DFT results

According to r2SCAN+rVV10, Na4CeAc3S8 (R-3m) has an average electron effective mass of 13.00 m_0.
At the r2SCAN+U+rVV10 level, monoclinic TlMnVCl6 (C2) shows an average electron effective mass of 3.60 m_0.
According to HISS, rhombohedral ZrTeClI (R3m) has an average electron effective mass of 1.08 m_0.
According to r2SCAN+rVV10, orthorhombic CuN4S4Cl2 (Pnma) has an average electron effective mass of 19.00 m_0.
According to r2SCAN, monoclinic Pr2MgPtO6 (P2_1/c) has an average electron effective mass of 2.00 m_0.
According to r2SCAN+rVV10, tetragonal NaHg2InS4 (I-42m) has an average electron effective mass of 0.16 m_0.
At the HSE06 level, NaCu2PSe4 (I-42m) shows an average electron effective mass of 0.20 m_0.
According to GLLB-SC, monoclinic HfTi2S6 (C2/m) (remark: doubtful) has an average electron effective mass of 0.74 m_0.
At the r2SCAN level, rhombohedral SrNb2O3(PO4)2 (R-3m) shows an average electron effective mass of 1.00 m_0.
According to r2SCAN, monoclinic V2Ir2GeSi (Pm) has an average electron effective mass of 0.47 m_0.
At the PBEsol level, monoclinic BaScCuSe3 (P2_1/m) (remark: doubtful: the gap is so narrow that the bands may be inverted) shows an average electron effective mass of 0.50 m_0.
At the r2SCAN+rVV10 level, orthorhombic Rb3Fe2S4 (Pnma) shows an average electron effective mass of 26.00 m_0.
According to r2SCAN, monoclinic Au2C2N2SeS (Pm) has an average electron effective mass of 1.13 m_0.
At the mTASK level, monoclinic ScAgSe2 (C2/m) shows an average electron effective mass of 0.89 m_0.
According to r2SCAN+rVV10, Hg(AsF6)Br (P1) has an average electron effective mass of 0.44 m_0.
According to r2SCAN+U, FrLiMoO4 (F-43m) has an average electron effective mass of 2.60 m_0.
At the r2SCAN+U+rVV10 level, triclinic C12H18MnO14S2 (P-1) shows an average electron effective mass of 3.40 m_0.
According to r2SCAN+rVV10, tetragonal AcSbOSe2 (P4/nmm) has an average electron effective mass of 0.09 m_0.
According to r2SCAN, Cs2NaLi2Br5 (P1) (-3% uniaxial strain along [100]) has an average electron effective mass of 0.39 m_0.
At the r2SCAN level, RbLi6BiO6 (R-3m) shows an average electron effective mass of 0.54 m_0.
At the optB88-vdW level, Hg2Zn4TeSSe4 (C2) (remark: doubtful: the gap is so narrow that the bands may be inverted) shows an average electron effective mass of 0.03 m_0.
At the r2SCAN level, hexagonal La3MgAlS7 (P6_3) shows an average electron effective mass of 1.20 m_0.
According to r2SCAN, monoclinic Li4SnIrO6 (C2) has an average electron effective mass of 18.00 m_0.
According to mBJ, tetragonal InB4PSb4 (I-4) has an average electron effective mass of 0.38 m_0.
According to PBEsol, delafossite ScCuO2 (R-3m) has an average electron effective mass of 0.66 m_0.
At the GLLB-SC level, tetragonal Rb2TeCl4Br2 (I4/mmm) (+1.6% uniaxial strain along [110]) shows an average electron effective mass of 0.68 m_0.
At the r2SCAN level, orthorhombic LaAl2GaN4 (Pmm2) shows an average electron effective mass of 0.43 m_0.
At the r2SCAN level, rhombohedral LiPmSe2 (R-3m) shows an average electron effective mass of 0.44 m_0.
At the PBEsol level, Na2YAgI2Br4 (P1) shows an average electron effective mass of 0.94 m_0.
According to r2SCAN+U, AgFe2Mo3O12 (P-1) has an average electron effective mass of 19.00 m_0.
At the r2SCAN+D4 level, monoclinic ZnPSeS2 (C2/m) shows an average electron effective mass of 0.27 m_0.
According to HSE06+D3, monoclinic Sc4SeSTe4 (Pm) has an average electron effective mass of 0.48 m_0.